Computed values

1. Pt2TeSe4 [P3m1]: r²SCAN+rVV10 cell volume V (Z = 3) 470.4 Å³
2. Ni8Zn [I4/mmm]: HSE volume of the unit cell (18 atoms) 204.2 Å³
3. K2CuBr2Cl [Cmcm]: r²SCAN+rVV10 cell volume V (24 atoms) 731.5 Å³
4. Lu2ZrP3 [I4/mmm]: HSE unit-cell volume 239.7 Å³, number of atoms in the cell 12
5. beryllium selenide [P4/nmm]: rVV10 unit cell volume (Z = 2) 75.36 Å³
6. bismuth(III) phosphate [Cmcm]: r²SCAN cell volume 322.3 Å³, number of atoms in the cell 24, volume per atom 13.43 Å³
7. LiGdHfO4 [P2/c]: r²SCAN volume of the conventional unit cell (14 atoms) 172.3 Å³, volume per atom 12.31 Å³
8. NbOBrI2 [C2/m]: HSE06+D3 conventional cell volume 611.3 Å³, number of atoms in the cell 20
9. germanium [P6_3/mmc]: PET-OMAD-S (machine-learned potential) cell volume V 73.50 Å³, number of atoms in the cell 4
10. Ra2MgWO6 [Fm-3m]: r²SCAN unit cell volume (40 atoms) 560.0 Å³
11. Na2AlSi3ON5 [P21]: r²SCAN volume of the conventional unit cell (Z = 2) 260.4 Å³, volume per atom 10.85 Å³
12. GaAl6NAs6 [Cm]: AM05 conventional cell volume (Z = 2) 584.0 Å³
13. SrPdZn [Pnma]: r²SCAN cell volume (Z = 4) 266.5 Å³
14. SrAgSn [P-6m2]: MACE-MPA-0 (machine-learned potential) volume of the conventional unit cell 83.59 Å³, number of formula units Z 1, volume per atom 27.86 Å³
15. Ta3PdH3 [Pmma]: GGA-PBE unit cell volume (14 atoms) 150.5 Å³
16. BePb4SSe4 [R3m]: MACE-MPA-0 (machine-learned potential) unit cell volume (hexagonal axes, Z = 3) 984.8 Å³
17. ordered Sc0.25In0.5Al0.25N [Pmm2]: SevenNet-0 (machine-learned potential) cell volume V 93.45 Å³, number of atoms in the cell 8
18. UPt2Si2 [P4/nmm]: r²SCAN unit cell volume (10 atoms) 173.6 Å³, volume per atom 17.36 Å³
19. CoZn [Pm-3m]: HISS (remark: doubtful) volume of the conventional unit cell 27.39 Å³, number of atoms in the cell 2, volume per atom 13.69 Å³
20. nickel(II) metavanadate [P2_1/c]: r²SCAN+U unit cell volume (Z = 2) 183.2 Å³, volume per atom 10.18 Å³
21. FeSi-type cobalt monogermanide: SevenNet-0 (machine-learned potential) unit cell volume 100.6 Å³, number of atoms in the cell 8
22. delta-vanadia: SevenNet-0 (machine-learned potential) unit cell volume (Z = 4) 300.5 Å³
23. Cu4In5Sn3 [I-42m]: GGA-PBEsol volume of the conventional unit cell (Z = 2) 500.4 Å³
24. indium gallium zinc oxide [R3m]: LDA+U conventional cell volume (hexagonal axes, Z = 3) 237.7 Å³
25. Mn8V3FeAl4 [Pm-3m]: PET-OMat-S (machine-learned potential) unit cell volume (Z = 1) 195.7 Å³, volume per atom 12.23 Å³
26. Ta2SnO6 [C2/m]: HSE unit cell volume (18 atoms) 262.6 Å³
27. Ba4Ti2O7(O2) [P4/nmm]: r²SCAN+rVV10 volume of the conventional unit cell (30 atoms) 443.1 Å³
28. 2H-zinc(II) selenide: PBE+D4 unit cell volume (4 atoms) 90.93 Å³
29. TiVCoAl [F-43m]: r²SCAN cell volume (16 atoms) 216.8 Å³, volume per atom 13.55 Å³
30. CrOF [I4/m]: r²SCAN+rVV10 volume of the unit cell (Z = 8) 302.2 Å³
31. ordered Mg0.5Hg0.25Zn0.25Se0.25Te0.75 [Pmm2]: HSE cell volume 249.4 Å³, number of atoms in the cell 8
32. Tl2Cr2VSe6 [C2/m]: r²SCAN unit cell volume 539.0 Å³, number of atoms in the cell 22